Calculated properties

Pt6RhRu2 (space group C2/m, No. 12) / r²SCAN / resistivity–mean free path product along the worst axis 7.62 ×10⁻¹⁶ Ω m²
IrMn3 (space group Pmmn, No. 59) / r²SCAN / resistivity–mean free path product along the worst axis 18.0 ×10⁻¹⁶ Ω m² / transport spin polarization P_t -16 %